Calculated properties

Q: What does r2SCAN+rVV10 give for Co3O4 (cobaltosic oxide) (space group Fd-3m)?
A: The unit-cell volume (56 atoms) is 516.3 Å³ and the volume per atom is 9.220 Å³.

Task: estimate the r²SCAN result for Ca2(PF6)2ClF (space group P-1).
Answer: unit cell volume 479.5 Å³ and number of formula units Z 2

Q: What does rSCAN give for w-aluminium nitride?
A: The conventional cell volume (4 atoms) is 41.64 Å³ and the volume per atom is 10.41 Å³.

Task: estimate the PET-OMat-S (machine-learned potential) result for the calcium magnesium telluride CaMgTe2 (space group P-4m2).
Answer: unit cell volume 157.9 Å³, number of atoms in the cell 4 and volume per atom 39.48 Å³